Within GGA-PBEsol, BaNa2S2Se2Sn (space group C2) is found to have a harmonic mean of the directional hole effective masses of 1.083 m0.
Within r²SCAN, Cu2GeHgS3Se (space group Cm) is found to have a band gap pressure coefficient of 35.5 meV/GPa, a theoretical volumetric deformation potential of the energy gap of -2.58 eV, a theoretical change in the smallest direct energy gap per unit volumetric strain of -2.35 eV and a bulk modulus −V(∂P/∂V) of 72.6 GPa.
Within r²SCAN, FOSc (space group P21/c) (at a temperature of 600 K) is found to have a 50% quantile of the κ_L-weighted phonon frequency distribution of 108 cm-1 and a 90% quantile of the κ_L-weighted phonon frequency distribution of 394 cm-1.
chalcopyrite AgAlTe2(101) deposited on cubic CdTe(110) was studied in r2SCAN+rVV10 with HSE06 band edges, where its ΔE_v (film relative to the substrate) equals -0.03 eV and its ΔE_c (film relative to the substrate) equals 0.64 eV.
Within r2SCAN with spin–orbit coupling, holes in Ba3Bi2TeO9 (space group P-3c1) is found to have a thermoelectric power at 300 K and a carrier density of 1e+18 cm⁻³ of 650 μV K⁻¹, a thermoelectric power at 300 K and a carrier density of 1e+19 cm⁻³ of 452 μV K⁻¹, a thermoelectric power at 300 K and a carrier density of 1e+20 cm⁻³ of 253 μV K⁻¹ and a thermoelectric power at 300 K and a carrier density of 1e+21 cm⁻³ of 58 μV K⁻¹.
Vanadium replacing tungsten in barium calcium tungsten oxide Ba2CaWO6 (space group I4/m) was studied in DD-RSH-CAM (remark: further charges may be stable), where its (-1/+1) defect level above the top of the valence band equals 2.50 eV, its (-1/+1) defect level below the bottom of the conduction band equals 3.08 eV, its (-2/-1) defect level above the top of the valence band equals 3.24 eV and its (-2/-1) defect level below the bottom of the conduction band equals 2.34 eV.
intermetallic V4AuGa (space group Cmmm) was studied in r²SCAN, where its V_zz at the Ga nucleus equals -6.71 ×10²¹ V/m², its Ga-site field-gradient asymmetry parameter equals 0.23, its modulus of the gallium nuclear quadrupole coupling e²Qq/h equals 27.7 MHz and its frequency of the uppermost Ga NQR line equals 14.0 MHz.
Interstitial Ru in diamond cubic Si (space group Fd-3m) was studied in r2SCAN with HSE06 band edges, where its zero-phonon line for electron capture in charge state +1 equals 0.88 eV, its reorganization energy for electron capture by the q = +1 defect equals 0.05 eV, its photoluminescence peak energy for radiative recombination of a conduction-band electron with the defect in charge state +1 equals 0.82 eV and its emission FWHM at 300 K for electron capture in charge state +1 equals 0.12 eV.